At the r²SCAN + spin-orbit coupling level, Ti2Ni9Pd (P4/mmm) shows a μ₀M_spin of 0.18 T. At the r²SCAN + spin-orbit coupling level, Co2FeZr (R-3m, #166) shows a μ₀M_spin of 0.97 T. According to r²SCAN + spin-orbit coupling, Cr2ZrCP (Cmcm, #63) has a μ₀M_spin of 0.13 T. According to r²SCAN + spin-orbit coupling, Au3CoSc4 (P4/mmm, #123) has a μ₀M_spin of 0.06 T. At the r²SCAN + spin-orbit coupling level, PtPd14Rh (Amm2, #38) shows a μ₀M_spin of 0.40 T. At the r²SCAN + spin-orbit coupling level, IrRh5V6 (C2/m, #12) shows a μ₀M_spin of 0.12 T.